Calculated properties

Ca$_4$O$_{20}$Si$_4$SnTi$_3$ (space group No. 2), temperature: 300 / DFT (PBEsol) / lattice thermal conductivity in its best direction at 300 K by the Boltzmann equation in PBEsol: 2.30 W/(m K) / mean lattice thermal conductivity with one isotope of each element at 300 K by the Boltzmann equation in PBEsol: 2.14 W/(m K) / share of the heat-carrying phonons' scattering that is by four-phonon collisions at 300 K by the Boltzmann equation in PBEsol: 12.0 % / free path beyond which half of the heat is carried at 300 K by the Boltzmann equation in PBEsol: 3.7 nm / lattice thermal conductivity along a at 300 K by the Boltzmann equation in PBEsol: 2.18 W/(m K) / lattice thermal conductivity along b at 300 K by the Boltzmann equation in PBEsol: 2.19 W/(m K)